Simulation summary

orthorhombic CoNi$_2$Si$_6$ (Immm)
functional: DFT (LDA)
volume of the unit cell: 225.3 Å³
number of atoms in the cell: 18

monoclinic ordered In$_{0.25}$Ga$_{0.5}$Al$_{0.25}$P (Cm)
functional: DFT (LDA)
volume of the unit cell: 336.2 Å³
number of atoms in the cell: 16
volume per atom: 21.01 Å³